{"compound": "Rb3Bi4O12", "space_group": "Im-3m", "method": "r²SCAN", "cell volume [Å³]": 602.7, "number of atoms in the cell": 38}
{"compound": "Sr2La2MgTi3O12", "space_group": "P1", "method": "HSE", "cell volume (20 atoms) [Å³]": 239.8}
{"compound": "BaTm2Te4", "space_group": "Pnma", "method": "r2SCAN+rVV10", "cell volume (28 atoms) [Å³]": 964.3, "volume per atom [Å³]": 34.44}
{"compound": "TiAu2", "space_group": "I4/mmm", "method": "r²SCAN", "cell volume (6 atoms) [Å³]": 101.3}
{"compound": "Pb4O2SBr2", "space_group": "C2/m", "method": "HSE", "cell volume (Z = 2) [Å³]": 476.1}
{"compound": "K3DyBi2Se6", "space_group": "C2/m", "method": "r2SCAN+rVV10", "cell volume [Å³]": 706.8, "number of formula units Z": 2}
{"compound": "ScNbP2", "space_group": "Pmc21", "method": "MACE-MPA-0 (machine-learned potential)", "cell volume (8 atoms) [Å³]": 126.2, "volume per atom [Å³]": 15.77}
{"compound": "CaAg2Se2", "space_group": "P-3m1", "method": "SCAN+rVV10", "cell volume [Å³]": 113.7, "number of formula units Z": 1}
{"compound": "Sc2SnSe2S2", "space_group": "Cm", "method": "r²SCAN", "cell volume (Z = 2) [Å³]": 349.3}
{"compound": "RbLiTiCl6", "space_group": "P312", "method": "r2SCAN+rVV10", "cell volume (Z = 1) [Å³]": 250.7}
{"compound": "BaTeWO6", "space_group": "P3", "method": "HSE", "cell volume (Z = 1) [Å³]": 149.3}
{"compound": "HfTi4VN6", "space_group": "P4/mmm", "method": "r²SCAN", "cell volume [Å³]": 117.4, "number of formula units Z": 1}
{"compound": "Ba2IrCuIn4", "space_group": "Amm2", "method": "r²SCAN", "cell volume (16 atoms) [Å³]": 428.2}
{"compound": "Ca2BiO2(AsO4)", "space_group": "Cmcm", "method": "r²SCAN", "cell volume [Å³]": 654.4, "number of atoms in the cell": 40, "volume per atom [Å³]": 16.36}
{"compound": "In3BP4", "space_group": "Amm2", "method": "SG4", "cell volume (16 atoms) [Å³]": 341.3, "volume per atom [Å³]": 21.33}
{"compound": "ScMn4Al8", "space_group": "I4/mmm", "method": "r²SCAN", "cell volume [Å³]": 389.5, "number of atoms in the cell": 26}
{"compound": "Ni3Nb2O8", "space_group": "C2/c", "method": "PBE+U", "cell volume [Å³]": 585.5, "number of formula units Z": 4}
{"compound": "CaMnO(SeO3)", "space_group": "P-1", "method": "r2SCAN+U", "cell volume [Å³]": 409.4, "number of atoms in the cell": 28}
{"compound": "Mn2Co4SiSb", "space_group": "R-3m", "method": "DFT-LDA", "cell volume (hexagonal axes, 24 atoms) [Å³]": 275.9}
{"compound": "In3Te2", "space_group": "R-3m", "method": "r²SCAN", "cell volume (hexagonal axes) [Å³]": 486.8, "number of formula units Z": 3, "volume per atom [Å³]": 32.45}
{"compound": "Sr3Ti4O11", "space_group": "Cccm", "method": "r2SCAN+U", "cell volume [Å³]": 1711, "number of formula units Z": 8}
{"compound": "Ba3SrB8O16", "space_group": "P2", "method": "r2SCAN+rVV10", "cell volume [Å³]": 374.4, "number of formula units Z": 1}
{"compound": "InHf29N40", "space_group": "Cm", "method": "r²SCAN", "cell volume [Å³]": 1842, "number of atoms in the cell": 140}
{"compound": "Hf3Ni4As4", "space_group": "Pm", "method": "r²SCAN", "cell volume [Å³]": 173.7, "number of formula units Z": 1}
{"compound": "FePd6Au5", "space_group": "Cmmm", "method": "r²SCAN", "cell volume (24 atoms) [Å³]": 379.6}
{"compound": "Ti2Al", "space_group": "I4/mmm", "method": "DFT-LDA", "cell volume [Å³]": 94.73, "number of formula units Z": 2, "volume per atom [Å³]": 15.79}
{"compound": "Sc2GaN3", "space_group": "P3m1", "method": "r²SCAN", "cell volume (Z = 13) [Å³]": 889.2}
{"compound": "RbAu", "space_group": "P63/mmc", "method": "GGA-PBE", "cell volume (Z = 2) [Å³]": 180.9}
{"compound": "TaMn2Ga", "space_group": "P4/mmm", "method": "MS0", "remark": "doubtful: it relaxed to a cell whose proportions differ from the given one's by over 8%", "cell volume (4 atoms) [Å³]": 52.81}
{"compound": "AgNiCl4", "space_group": "P2/m", "method": "r2SCAN+rVV10", "cell volume [Å³]": 128.5, "number of atoms in the cell": 6}
{"compound": "Pb2SnMg2Se5", "space_group": "I4mm", "method": "PET-OMat-S (machine-learned potential)", "cell volume [Å³]": 532.6, "number of formula units Z": 2}
{"compound": "Y2Rh5P2", "space_group": "P4/mmm", "method": "PET-OMat-S (machine-learned potential)", "cell volume (Z = 1) [Å³]": 146.9, "volume per atom [Å³]": 16.32}